Simulation summary

Compound  Space group  System  Method  Cell volume per atom [Å^3/atom]
tetragonal Al4NbNi15  P4/mmm  -  r2SCAN  11.2
cubic CdMg2Nd  Fm-3m  -  PBEsol+U  24.6
Ca2Ag5Al5  Pmmm  -  r2SCAN  19.4
MgZnO2  P-6m2  at 4.5 GPa  WC  10.9